According to r²SCAN+rVV10 with HSE06 band edges, Na<sub>2</sub>Te (111) [Fm-3m] deposited on MgTe (10-10) [P6<sub>3</sub>mc] has a valence band offset (film relative to the substrate) of 0.00407 eV and a conduction band offset (film relative to the substrate) of -0.389 eV.

At the r²SCAN+rVV10 shifted to the HSE06 gap level, Hg2OI (C2/c) shows a calculated E<sub>onset</sub> − E<sub>g</sub> of 0.38 eV, a threshold energy for direct absorption of 10 per micrometer of 2.62 eV, an absorption coefficient at 589 nm from direct transitions of 4.2 per μm and a photovoltaic efficiency limit of a 0.5 μm film from direct optical transitions of 18.4 %.